Computed values

Task: estimate the r²SCAN+rVV10 result for Cs1 Pd2 Sb2 in I4/mmm.
Answer: unit-cell volume (10 atoms) 292.9 Å³

Q: What does DFT (PBEsol) give for Co3 Fe1 Ni3 in P63/m?
A: The unit-cell volume is 146.8 Å³ and the number of formula units Z is 2.

Q: What does DFT (r2SCAN) give for Ba1 Ca1 Hf2 O6 in Pmm2?
A: The unit-cell volume is 140.5 Å³ and the number of formula units Z is 1.

Task: estimate the r²SCAN+U result for Sr2NiRuO6 in Fm-3m.
Answer: unit-cell volume 481.2 Å³ and number of atoms in the cell 40

Q: What does MACE-MPA-0 (machine-learned potential) give for Hf1 N4 Si2 in R3m?
A: The unit-cell volume (hexagonal axes) is 440.1 Å³, the number of atoms in the cell is 42 and the volume per atom is 10.48 Å³.

Task: estimate the r²SCAN+rVV10 result for Al2B3N3As2 in R3m.
Answer: unit-cell volume (hexagonal axes, 30 atoms) 330.6 Å³

Task: estimate the DFT (r2SCAN) result for CuCdAlTe3 in I-42d.
Answer: unit-cell volume 1431 Å³ and number of atoms in the cell 48

Task: estimate the DFT (PBEsol) result for Ni2 Pd4 Pt3 in Fmm2.
Answer: unit-cell volume 500.1 Å³ and number of formula units Z 4

Q: What does PW91 give for W2MoGe6 in C222?
A: The unit-cell volume (18 atoms) is 280.3 Å³.

Q: What does hybrid DFT (HSE06) give for Al1 Au2 Ga1 Se4 in I-4?
A: The unit-cell volume is 390.4 Å³, the number of formula units Z is 2 and the volume per atom is 24.40 Å³.

Task: estimate the r²SCANh result for Ca2 F1 P1 in Pmmn.
Answer: unit-cell volume (Z = 2) 169.5 Å³

Task: estimate the DFT (PBEsol) result for Al3 Ni2 Ti1 in P4/mmm.
Answer: unit-cell volume (6 atoms) 78.33 Å³ and volume per atom 13.06 Å³

Task: estimate the DFT (r2SCAN) result for F6 Ta1 Tl1 in R-3.
Answer: unit-cell volume (hexagonal axes) 390.2 Å³ and number of formula units Z 3

Q: What does DFT (r2SCAN) give for Ba1 Ga2 S1 Se3 in Ama2?
A: The unit-cell volume is 799.4 Å³, the number of formula units Z is 4 and the volume per atom is 28.55 Å³.

Task: estimate the PW91 result for Cu4 Mg1 S4 Se1 in R3m.
Answer: unit-cell volume (hexagonal axes) 591.4 Å³ and number of atoms in the cell 30

Task: estimate the MACE-MPA-0 (machine-learned potential) result for LaNiAl in C2/m.
Answer: unit-cell volume 253.5 Å³, number of formula units Z 4 and volume per atom 21.12 Å³

Q: What does hybrid DFT (HSE06) give for RbSc3Ta2W2O16 in P2/c?
A: The unit-cell volume is 607.7 Å³ and the number of atoms in the cell is 48.

Q: What does r²SCAN+rVV10 give for Cd1 In1 Sb1 Se1 in R3m?
A: The unit-cell volume (hexagonal axes, Z = 3) is 380.2 Å³.

Task: estimate the N12 result for Ir2 Ta1 Ti3 in Cmmm.
Answer: unit-cell volume (12 atoms) 181.1 Å³ and volume per atom 15.09 Å³

Task: estimate the DFT (r2SCAN) result for Y6Ga2O in P21/c.
Answer: unit-cell volume (18 atoms) 448.7 Å³

Q: What does DFT (r2SCAN) give for CaCu6As4 in I4/mmm?
A: The unit-cell volume (22 atoms) is 357.3 Å³.

Task: estimate the DFT (PBEsol) result for Ba1 Bi1 O6 Sn1 Ta1 in Cm.
Answer: unit-cell volume 316.2 Å³ and number of atoms in the cell 20

Task: estimate the DFT (r2SCAN) result for Ge2 Mn1 Ni1 Y1 in F222 (remark: doubtful).
Answer: unit-cell volume 338.5 Å³ and number of formula units Z 4

Q: What does hybrid DFT (HSE06) give for F6 Mn1 Pd2 in P-31m?
A: The unit-cell volume (9 atoms) is 121.3 Å³ and the volume per atom is 13.48 Å³.